Simulation summary

TaTiCN (Pmm2) was studied in HSE12, where its calculated VBM–CBM gap equals 0.0 eV. Within r2SCAN meta-GGA, RbOsIrP2 (I-4m2) is found to have a R(450 nm) of 42 %, a R(550 nm) of 38 %, a R(633 nm) of 39 % and a R(650 nm) of 38 %. Within r2SCAN with HSE06 band edges, a Mg substitutional on Cu (MgCu) in Cu2CdSiTe2S2 (Fmm2) (in the growth that favours it most) is found to have a formation energy with the Fermi level at midgap of 1.07 eV. Within HSE06 hybrid DFT, SrCuAgGeS3Se (P1) (remark: doubtful: this method may have relaxed the cell to another structure than the given one) is found to have a lowest q = 0 optical phonon frequency ν_opt (minus sign if imaginary) of 28.95 cm⁻¹. Within r2SCAN meta-GGA, Fe3Pt12Zn (P4/mmm) is found to have a Vzz(Zn) of 0.50 ×10²¹ V/m², an electric field gradient asymmetry η at the zinc nucleus of 0.21, a magnitude of e²qQ/h at the Zn site of 1.47 MHz and a highest-frequency Zn NQR line of 0.437 MHz. A Sb antisite on the Al site (SbAl) in Al8SbAs7 (F-43m) (site 16e at 0.62 0.62 0.62, in the growth that favours it most) was studied in r2SCAN with HSE06 band edges (remark: further charges may be stable), where its formation energy E_f of the defect with charge +2 for a Fermi level at the top of the valence band equals 0.67 eV, its formation energy E_f of the defect with charge +1 for a Fermi level at the top of the valence band equals 1.18 eV and its formation energy E_f of the defect with charge 0 for a Fermi level at the top of the valence band equals 2.20 eV. Rb2PuO2Cl4 (C2/m) was studied in r2SCAN+rVV10, where its hole effective mass along the b axis equals 1.5 m₀ and its effective hole mass along a direction tilted 40° from the normal to the b–c plane equals 5.8 m₀. Within HSE06 hybrid DFT, K2AuCuSe2 (C2/m) (+0.75% biaxial strain in the (010) plane) is found to have a calculated VBM–CBM gap of 2.4 eV. Within r2SCAN meta-GGA, Eu2YTaO6 (P2_1/c) is found to have a ΔE_hull of 0.0 meV atom⁻¹, a cohesive energy Ec of 6.79 eV per atom, a calculated density of 8.00 g/cm3 and a spin-orbit-corrected formation energy per atom of -3.441 eV per atom. Within r2SCAN meta-GGA, Sb-121 Mossbauer data on Sc3Sb (Pmmn) is found to have an isomer shift at Sb nuclei (InSb standard) of 2.12 mm/s, a Mössbauer quadrupole coupling of antimony of -2.60 mm/s, a Vzz(Sb) of 5.92 ×10²¹ V/m² and an electric field gradient asymmetry η at the antimony nucleus of 0.42. Within r2SCAN meta-GGA, Mg8Ni2Pt (C2/m) is found to have a bulk modulus B0 of 55 GPa. CsAlW2O8 (P-3m1) was studied in r2SCAN meta-GGA, where its volume equals 18 Å^3/atom. Within r2SCAN+rVV10, the (101) surface plane of Ag2InGaSe4 (I-4) is found to have a surface energy σ of 0.5 J m-2. BaSrCrSnO6 (F-43m) was studied in r2SCAN+U, where its electron effective mass m* equals 2.80 m₀. Mn4Ni15Ga (P4/mmm) was studied in r2SCAN meta-GGA, where its total magnetic moment per atom equals 1.2 μB/atom. Tl2PbZrS4 (C2/c) was studied in HSE06 + spin-orbit coupling, where its intrinsic S at T = 600 K (DOS scattering model) equals -166 μV/K and its intrinsic S at T = 900 K (DOS scattering model) equals -128 μV/K. Within r2SCAN meta-GGA, Ge2ON2 (Cmc2_1) is found to have a cV(298 K) of 0.440 J g⁻¹ K⁻¹. Within r2SCAN+rVV10 shifted to the HSE06 gap, C4H8N2OS (P21/c) is found to have a n∞ of 1.73, a high-frequency dielectric constant ε∞ of 2.98, an index of refraction at 589 nm of 1.77, a zero-frequency electronic birefringence Δn(0) of 0.219, a birefringence (λ = 589 nm) of 0.254 and a V-number of 25. Within r2SCAN + spin-orbit coupling, electrons in Ca5P3F (P63/mcm) (remark: The undoped crystal's own electrons and holes change the coefficient by 10 μV/K or more up to 10¹⁸ per cm³ at 900 K, and the second set's often at heavier doping and lower temperature too. Those values hang on the gap, and on giving electrons and holes the same relaxation time. r2SCAN usually makes a gap too narrow. HSE06 gives these bands a gap of 1.33 eV) is found to have a peak τ-scaled power factor σS²/τ at 300 K of 13 ×10¹⁰ W/(m K² s), a peak τ-scaled power factor σS²/τ at 600 K of 25 ×10¹⁰ W/(m K² s) and a peak τ-scaled power factor σS²/τ at 900 K of 40 ×10¹⁰ W/(m K² s). Within r2SCAN meta-GGA, Ba5Zn2Sn (I4/mcm) is found to have a d ln M/d ln V of 0.27. MgZnGeO4 (P4_122) was studied in r2SCAN meta-GGA, where its energy separation between the two highest valence bands equals 0.00 eV. CsCl-type ScSb was studied in r2SCAN meta-GGA, where its DOS at the Fermi level equals 0.78 per eV per atom. KV2TeO8 (C2/m) was studied in r2SCAN meta-GGA, where its plasma energy ħω_p equals 1.41 eV, its vF,rms equals 2.50 ×10⁵ m/s, its ρλ equals 62.0 ×10⁻¹⁶ Ω m², its minimum plasma energy ħω_p equals 0.19 eV, its maximum plasma frequency equals 2.31 eV and its ρλ along the most favorable axis equals 22.9 ×10⁻¹⁶ Ω m². The (114) surface of TaNb7 (I4/mmm) was studied in r2SCAN meta-GGA, where its vacuum work function equals 4.6 eV. C10H16N2S2 (C2/c) was studied in r2SCAN+rVV10 shifted to the HSE06 gap, where its n(589 nm) nearly ⊥ bc equals 1.78, its n at 589 nm along the indicatrix axis 3° from the crystallographic c axis equals 1.83 and its refractive index n along [010] at λ = 589 nm equals 1.91. Within PET-OMat-S (machine-learned potential), Mn2PtSn (F-43m) (remark: not the ground state) is found to have a lowest q = 0 optical phonon frequency ν_opt (minus sign if imaginary) of 114.8 cm⁻¹. AgAuB2S4 (I-4) was studied in PET-MAD-S 1.6 (machine-learned potential), where its formation energy per atom equals -0.3 eV per atom. Within r2SCAN meta-GGA, the (110) surface plane of cubic Ti2C (top layer Ti2C, then Ti2C) is found to have a γ_avg of 3.12 J m-2 and a directionally averaged mean tensile surface stress f of 1.2 N/m. BiNi2BP2O10 (P2_1/m) was studied in r2SCAN+U, where its Vzz(P) equals 2.17 ×10²¹ V/m² and its electric field gradient asymmetry η at the phosphorus nucleus equals 0.57. Within r2SCAN+rVV10, amorphous Zr0.53La0.47Ox (remark: a learned potential made the glass) is found to have a k_min(300 K) in the Cahill-Pohl model of 0.84 W/(m K), a high-temperature limit of the Cahill-Pohl minimum thermal conductivity of 0.93 W/(m K), a P-wave velocity VP of 5.03 km/s and a shear sound velocity of 2.52 km/s. MnCr2VTe6 (R-3) was studied in r2SCAN with spin-orbit coupling, self-consistent, where its self-consistent r2SCAN magnetocrystalline anisotropy constant K equals 3.64 MJ/m³. Within HSE06 hybrid DFT, TiNb2Co (Imm2) (on the lattice of TiMo2Co) (remark: doubtful: the cells may be in different spin or electronic states, so their differences needn't come from the stated change) is found to have a N(E) within ~0.2 eV of EF of 0.713 states/eV per atom.